First-principles data

| Formula | Space group | Case | Functional | Result |
|---|---|---|---|---|
| MnMo2B2 | P4/mbm, no. 127 | - | r2SCAN meta-GGA | theoretical density 8.36 g/cc; E_hull (compound itself excluded from the hull) -64 meV/atom; cohesive energy per atom 5.87 eV per atom; density of states at the Fermi energy 0.33 per eV per atom |
| ZnCuBaP2 | I-4m2, no. 119 | - | r2SCAN meta-GGA | theoretical density 5.40 g/cc; cohesive energy per atom 3.54 eV per atom; density of states at the Fermi energy 0.42 per eV per atom |
| KBi2 | Fd-3m | - | r2SCAN meta-GGA | theoretical density 7.03 g/cc; E_hull (compound itself excluded from the hull) -28 meV/atom; cohesive energy per atom 2.16 eV per atom; density of states at the Fermi energy 0.39 per eV per atom |
| Au3P3H4 | I212121, no. 24 | - | r2SCAN meta-GGA | theoretical density 6.25 g/cc; cohesive energy per atom 3.06 eV per atom |
| Ru3CaGe2 | P6/mmm, no. 191 | non-spin-polarized | r2SCAN meta-GGA | theoretical density 7.95 g/cc; cohesive energy per atom 5.04 eV per atom; density of states at the Fermi energy 1.16 per eV per atom |
| Mg2EuCa2 | P42/mnm, no. 136 | - | GGA-PBE | theoretical density 2.68 g/cc; E_hull (compound itself excluded from the hull) 20 meV/atom; cohesive energy per atom 1.81 eV per atom; density of states at the Fermi energy 0.96 per eV per atom |
| Sr2PdH4 | Cmc21 | - | r2SCAN meta-GGA | theoretical density 4.33 g/cc; E_hull (compound itself excluded from the hull) 91 meV/atom; cohesive energy per atom 2.98 eV per atom |
| Zn2Pt3OsTi2 | R3m, no. 160 | - | r2SCAN meta-GGA | theoretical density 14.20 g/cc; cohesive energy per atom 5.36 eV per atom; density of states at the Fermi energy 0.62 per eV per atom |
| KCdF3 (potassium cadmium trifluoride) | Im-3, no. 204 | - | GGA-PBE | theoretical density 4.01 g/cc; E_hull (compound itself excluded from the hull) 7 meV/atom; cohesive energy per atom 3.46 eV per atom |
| Pt3Th3As4 | I-43d, no. 220 | - | r2SCAN+rVV10 | theoretical density 12.09 g/cc; E_hull (compound itself excluded from the hull) -25 meV/atom; cohesive energy per atom 6.28 eV per atom |
| AlMg3Yb4 | Im-3m, no. 229 | - | r2SCAN meta-GGA | theoretical density 6.09 g/cc; E_hull (compound itself excluded from the hull) 14 meV/atom; cohesive energy per atom 2.27 eV per atom; density of states at the Fermi energy 1.39 per eV per atom |
| NbTiC | P3m1, no. 156 | - | r2SCAN meta-GGA | theoretical density 6.22 g/cc; cohesive energy per atom 6.87 eV per atom; density of states at the Fermi energy 0.55 per eV per atom |
| CaBa3S4 | Pm-3m, no. 221 | - | GGA-PBEsol | theoretical density 4.043 g/cc; mean nearest-neighbor separation 3.100 angstrom; unit cell dimension a 6.200 angstrom; average bond length from Ca to its 6 closest atoms 3.100 angstrom; average bond length from Ba to its 6 closest atoms 3.100 angstrom |
| Sr3Cr2W2O12 | P-4m2 | - | r2SCAN meta-GGA | theoretical density 6.60 g/cc; E_hull (compound itself excluded from the hull) 23 meV/atom; cohesive energy per atom 6.06 eV per atom |
| ScPd2O4 | I41/a, no. 88 | - | r2SCAN meta-GGA | theoretical density 7.04 g/cc; E_hull (compound itself excluded from the hull) 10 meV/atom; cohesive energy per atom 5.08 eV per atom; density of states at the Fermi energy 0.15 per eV per atom |
| perovskite AlTi3N | - | - | r2SCAN meta-GGA | theoretical density 4.41 g/cc; cohesive energy per atom 5.52 eV per atom; density of states at the Fermi energy 0.776 per eV per atom |